Calculated properties

At the r2SCAN level, GaO in P21/c (no spin) shows a V/N of 15.9 A^3/atom.

According to r2SCAN, Ni3Pt4Al in I4/mmm has a V/N of 13.3 A^3/atom.